DFT results

When CuGeO$_{3}$ (R3c, No. 161) is calculated with PBEsol+SOC (remark: another spin order may be lower), the total magnetic moment is 1.00 μB/formula unit.

When K2Co3O6 (C2) is calculated with r2SCAN+U, the total magnetic moment is 0.00 μB/formula unit.